| Compound | Space group | Method | Result |
|---|---|---|---|
| Ba₄Y₄SbAs₃ | Amm2 | MACE-MPA-0 (machine-learned potential) | cell volume V 797.3 Å³; number of atoms in the cell 24 |
| Ga₁₃Ge₂ | R3̄m | r²SCAN+SOC | cell volume V (hexagonal axes, Z = 3) 1047 Å³ |
| ScAu₄In | Cmmm | r²SCAN | cell volume V (12 atoms) 221.8 Å³ |
| MnTcF₆ | Fm3̄m | r²SCAN+U | cell volume V 524.8 Å³; number of atoms in the cell 32; volume per atom 16.40 Å³ |